At the HSE06 level, interstitial H in Cu6SnWSe8 (F-43m) shows a transition level (+/-) above E_v of 0.90 eV and a transition level (+/-) below E_c of 0.15 eV.
At the rMGGAC level, KAlSi (P63/mmc) shows a hole eff. mass (directional harmonic avg.) of 0.303 m_e.
According to HSE06, Y₂GeS (R-3m, No. 166) has an electronic density of states near the Fermi level (within about 0.4 eV) of 0.192 states/eV per atom and a highest Gamma-point phonon wavenumber of the calculated cell of 241.3 cm-1.
According to r2SCAN, NdP₅ (P2₁/m, No. 11) has an electron effective mass m* of 0.50 m_e.
According to r2SCAN+rVV10, V(110)/polar orthorhombic hafnia-type ZrO₂(110) (remark: this method failed a lab check: a work of adhesion's change between two substrates) has an interfacial work of separation of 2.53 J/m2, a work of adhesion (lesser of the work of separation and twice the metal surface energy) of 2.53 J/m2 and a contact angle (CA) of 98 °.
According to r2SCAN+rVV10, hexagonal Nb₄AlC₃(0001) on hexagonal MoS₂(0001) (remark: this method failed a lab check: work of separation) has an interfacial work of separation of 1.98 J/m2.
At the r2SCAN level, Sm3FeAlS7 (P63) shows an iron electric field gradient (V_zz) of 15.4 ×10²¹ V/m², a η of the EFG at Fe of 0.10, an aluminum electric field gradient (V_zz) of -0.21 ×10²¹ V/m², a η of the EFG at Al of 0.29, an absolute value of eQV_zz/h at the aluminum nucleus of 0.749 MHz and a highest pure quadrupole resonance frequency of aluminum of 0.221 MHz.
According to r2SCAN+rVV10, Ag₂ZnSnS₃ (Pm, No. 6) has a signed distance to the hull of all other phases (positive above) of 43 meV/atom, a cohesive energy of the solid of 3.42 eV per atom and a N(E_F) of 0.15 per eV per atom.
According to r2SCAN, the (021) surface of ScPtGa2 (Cmcm) (ending in Sc over 2 Ga) has a Δz of surface Sc (positive away from the slab center) of -0.32 Å.
According to PET-OMAD-S+D3(BJ) (machine-learned potential), Kr (Fm-3m, No. 225) has an energy relative to hcp of 1.57 meV/atom.
At the r2SCAN + spin-orbit coupling level, electrons in the conduction band of In₄Te₃ (Pnnm, No. 58) (remark: The undoped crystal's own electrons and holes change the coefficient by 10 μV/K or more up to 10¹⁸ per cm³ at 600 K and up to 10¹⁹ at 900 K, and the second set's often at heavier doping and lower temperature too. Those values hang on the gap, and on giving electrons and holes the same relaxation time. r2SCAN usually makes a gap too narrow. HSE06 gives these bands a gap of 0.44 eV) shows a highest power factor normalised by the relaxation time at room temperature with a Seebeck coefficient of magnitude no less than 100 microvolts per K of 8.8 ×10¹⁰ W/(m K² s).
According to r2SCAN, the 121Sb Mössbauer spectrum of Zr4CSb2As (P-3m1) has a Sb Mössbauer shift δ (w.r.t. InSb) of 1.19 mm/s, a quadrupole coupling eQV_zz at the Sb site of 3.29 mm/s, an antimony electric field gradient (V_zz) of -7.51 ×10²¹ V/m² and a η of the EFG at Sb of 0.00.
According to CHGNet 0.3.0 (machine-learned potential), NbSnO₄ (P2₁3, No. 198) has a bulk modulus B of 20 GPa.
According to r2SCAN, monoclinic KLuW₂O₈ has a convex hull distance ΔE_hull of 0.0 meV/atom, a cohesive energy of the solid of 6.41 eV per atom, a density ρ of 7.64 g/cm3 and an E_form (SOC) of -2.750 eV per atom.
At the r2SCAN level, BaPdIn₃ (Cmcm, No. 63) shows a barium 5d density of states at the Fermi energy per eV per barium atom of 0.40, a palladium 4d density of states at the Fermi energy per eV per palladium atom of 0.18, an indium 5s density of states at the Fermi energy per eV per indium atom of 0.052 and an indium 5p density of states at the Fermi energy per eV per indium atom of 0.32.
At the r2SCAN+rVV10 level, a (11-22)-oriented 1T-FeCl₂ surface (P-3m1, No. 164) shows a surface energy per unit area of 0.31 J/m2.
According to DD-RSH-CAM, rock-salt NaCl (Fm-3m, No. 225) (r2SCAN-optimized structure) has a calculated E_g^dir of 9.03 eV. Experiment gives it a band gap of 8.97 eV.
According to B3PW91, AgNaIn₂Te₄ (Pmm2, No. 25) has a calculated band gap of 1.32 eV.
According to r2SCAN, CaSnO₃ (R-3, No. 148) (at 600 kelvin) has an ω at 50% κ_ph accumulation of 68 cm-1 and an ω at 90% κ_ph accumulation of 207 cm-1.
At the r2SCAN level, zircon-type ThSiO₄ shows a Fröhlich coupling constant α for holes of 4.12, a binding energy of the hole polaron of 302 meV and an effective longitudinal optical phonon frequency of 69 meV.
According to G₀W₀@r2SCAN, with spin-orbit coupling where it matters, at 300 K, Ra₂ZrO₄ (I4/mmm, No. 139) has a G0W0 hole density-of-states effective mass of 4.38 m_e.
At the r2SCAN+rVV10 level, orthorhombic CoB(110) on perovskite YScO₃(001) (remark: this method failed a lab check: work of separation) shows an interfacial work of separation of 2.44 J/m2.
At the HSE06 level, Cu3V2O8 (P21/c) shows a highest Cu on-site moment magnitude within atom-centered spheres of 0.75 μ_B.
According to r2SCAN, TiV₂Mn₃ (P4/mmm, No. 123) (remark: doubtful) has a lattice parameter along the a axis of 2.969 Å, a lattice parameter c of 9.023 Å, a density ρ of 6.568 g/cm3, an average nearest-neighbour interatomic distance of 2.557 Å and a mean separation ⟨d⟩ between titanium and its 14 closest neighbors of 2.785 Å.
At the r2SCAN+rVV10 level, Tl₂HfSe₃ (P2₁/m, No. 11) shows a convex hull distance ΔE_hull of 0.0 meV/atom, a cohesive energy of the solid of 4.28 eV per atom, a density ρ of 8.22 g/cm3 and an E_form (SOC) of -0.981 eV per atom.
According to r2SCAN, Y₄Pd₃Zn (Pmm2, No. 25) has a 11 component of the elastic stiffness tensor in Voigt notation of 97.5 GPa, a 12 component of the elastic stiffness tensor in Voigt notation of 66.0 GPa, a 13 component of the elastic stiffness tensor in Voigt notation of 64.0 GPa, a 22 component of the elastic stiffness tensor in Voigt notation of 112 GPa, a 23 component of the elastic stiffness tensor in Voigt notation of 77.4 GPa and a 33 component of the elastic stiffness tensor in Voigt notation of 112 GPa.
At the r2SCAN+rVV10 level, Sr₃BiTe₄ (I4/mmm, No. 139) shows a reflectivity at 450 nm of 22 %, a reflectivity at 550 nm of 14 %, a reflectivity at 633 nm of 16 % and a reflectivity at 650 nm of 32 %.
At the r2SCAN+rVV10 level, Pd₃P₂S₈ (P-3m1, No. 164) (at 600 kelvin) shows a force from third-order IFCs as % of that from second-order IFCs at classical thermal displacements of 25, a percentage contribution of four-phonon processes to the scattering of heat-carrying phonons of 16 and a wave-like tunneling share of κ_L in percent of 8.
At the r2SCAN+rVV10 with HSE06 band edges level, Ag vacancy in Ag2HgI4 (P-42m) shows an acceptor level (0/-) above E_v of 0.19 eV and an acceptor level (0/-) below E_c of 1.84 eV.
At the r2SCAN level, MgVB3 (Cmcm) shows a reflectivity at 450 nm of 47 %, a reflectivity at 550 nm of 48 %, a reflectivity at 633 nm of 55 % and a reflectivity at 650 nm of 57 %.
According to r2SCAN, Fe₅NiGa₂ (I4/mmm, No. 139) has a lowest optical phonon frequency at Γ (imaginary shown as negative) of 94.81 cm-1.
At the PBEsol level, SrMgPd₂Hg (I-4m2, No. 119) (keeping the SrMgPd₂Zn lattice) shows a bulk modulus B of 98 GPa.